DFT results

Q: What does r2SCAN give for Rh₂YZr₂ (space group #139) (remark: metallic, and in good metals electrons carry most of the heat)?
A: The B/G is 4.27, the longitudinal elastic wave velocity (vl) is 4.67 km/s, the vt is 1.97 km/s, the average sound velocity is 2.23 km/s, the T_Debye is 238 K and the minimum phonon thermal conductivity is 0.61 W/mK.

Q: What does r2SCAN give for B₂BaO₆Sc (space group #148) (remark: metallic, and in good metals electrons carry most of the heat)?
A: The B/G is 2.94, the longitudinal elastic wave velocity (vl) is 5.69 km/s, the vt is 2.75 km/s, the average sound velocity is 3.09 km/s, the T_Debye is 391 K and the minimum phonon thermal conductivity is 1.1 W/mK.

Q: What does r2SCAN+rVV10 give for F₂OSn₂ (space group #12)?
A: The B/G is 1.65, the longitudinal elastic wave velocity (vl) is 2.95 km/s, the vt is 1.71 km/s, the average sound velocity is 1.90 km/s, the T_Debye is 215 K and the minimum phonon thermal conductivity is 0.52 W/mK.

Task: estimate the r2SCAN result for FePd₃Pt₄ (space group #139) (remark: metallic, and in good metals electrons carry most of the heat).
Answer: B/G 2.70, longitudinal elastic wave velocity (vl) 4.56 km/s, vt 2.27 km/s, average sound velocity 2.55 km/s, T_Debye 308 K and minimum phonon thermal conductivity 0.84 W/mK

Task: estimate the r2SCAN result for Al₇Cu₁₆Dy₆ (space group #225) (remark: metallic, and in good metals electrons carry most of the heat).
Answer: B/G 1.72, longitudinal elastic wave velocity (vl) 4.84 km/s, vt 2.77 km/s, average sound velocity 3.08 km/s, T_Debye 365 K and minimum phonon thermal conductivity 0.92 W/mK

Task: estimate the r2SCAN+U result for FeLa₂MnO₆ (space group #12).
Answer: B/G 2.31, longitudinal elastic wave velocity (vl) 6.27 km/s, vt 3.29 km/s, average sound velocity 3.68 km/s, T_Debye 475 K and minimum phonon thermal conductivity 1.3 W/mK

Q: What does r2SCAN give for Sr7W4O19 (space group C2/m)?
A: The B/G is 2.19, the longitudinal elastic wave velocity (vl) is 5.13 km/s, the vt is 2.73 km/s, the average sound velocity is 3.05 km/s, the T_Debye is 384 K and the minimum phonon thermal conductivity is 1.1 W/mK.

Task: estimate the r2SCAN+rVV10 result for As₄Ba₃Cd₂ (space group #12) (remark: metallic, and in good metals electrons carry most of the heat).
Answer: B/G 1.67, longitudinal elastic wave velocity (vl) 3.76 km/s, vt 2.17 km/s, average sound velocity 2.41 km/s, T_Debye 232 K and minimum phonon thermal conductivity 0.47 W/mK